DFT results

Crystal & Symmetry & Functional & Magnetic-ion PDOS normalized to the total DOS at the poorer DMFT gap edge (0 when the gap is absent or determined by a wide band) [%] & Electronic heat capacity coefficient by DMFT [mJ/(mol K²)] \\
\hline
GdCo$_{2}$Ni$_{2}$B & Cmm2 & PBEsol+DMFT at 600 K with a fixed double counting & 0.00 & 25.86 \\